First-principles data

| Formula | Space group | Theory | Result |
|---|---|---|---|
| Ba1 Br1 H1 Se1 | P63mc | r2SCAN | cell volume (Z = 2) 246.1 Å³ |
| Ca3 Cu2 P4 Sn2 | P-3m1 | r2SCAN+rVV10 | volume of the unit cell 237.6 Å³; number of atoms in the cell 11; volume per atom 21.60 Å³ |
| Fe2 O6 Sc1 Y1 | P-3m1 | PBE | volume of the unit cell (Z = 1) 120.4 Å³; volume per atom 12.04 Å³ |
| La1 Pd8 Sr3 | R3m | r2SCAN | volume of the unit cell (hexagonal axes) 725.8 Å³; number of formula units Z 3; volume per atom 20.16 Å³ |
| Nb1 S4 W1 | P2/m | HSE06+D3(BJ) | volume of the conventional unit cell (6 atoms) 102.1 Å³; volume per atom 17.02 Å³ |
| Nb1 Ta1 V4 | F-43m | SevenNet-l3i5 (machine-learned potential) | unit cell volume (24 atoms) 366.9 Å³ |
| chalcopyrite MgSnAs2 | - | r2SCANh | cell volume V (Z = 4) 439.2 Å³ |
| Co1 Si2 | Cmce | GFN1-xTB (tight binding) | cell volume V (Z = 8) 320.3 Å³ |
| rock-salt TiC | - | WC | volume of the unit cell (Z = 4) 79.60 Å³ |
| Cd1 F2 | P3121 | r2SCAN | unit cell volume (9 atoms) 116.5 Å³ |
| K6O(SO4)2 | Fm-3m | r2SCAN | volume of the conventional unit cell 1242 Å³; number of formula units Z 4; volume per atom 18.26 Å³ |
| Cu1 F6 Sr2 | Cmce | PBEsol | cell volume V 530.6 Å³; number of atoms in the cell 36; volume per atom 14.74 Å³ |